Simulation summary

| compound | symmetry | functional | DOS mass of holes m_dh from G0W0 quasiparticle bands [m_0] |
|---|---|---|---|
| orthorhombic SrSbO₂Cl | Cmcm | G0W0 from r2SCAN, with spin-orbit coupling where it matters, at 300 K | 6.09 |